First-principles data

tetragonal MnCo5Pd2 (space group #139) was studied in AM05 (remark: another spin order may be lower), where its magnetic moment per formula unit equals 12.76 μB.
rhombohedral Y2Cu2CdTe5 (space group #160) was studied in DFT (PBE), where its net magnetic moment per formula unit equals 0.00 μB.